At the RPBE level, the (001) surface of Ba3HfTi2N6 in P4/nmm shows a RPBE adsorption energy of C of 2.88 eV. According to RPBE, the (110) surface of PdTl2 in I4/mcm (remark: relaxed again to a volume 9% larger than its try's) has a RPBE adsorption energy of C of 4.179 eV, a RPBE adsorption energy of CH3 of 1.53 eV and a RPBE adsorption energy of C relative to that of CH3 of 2.65 eV.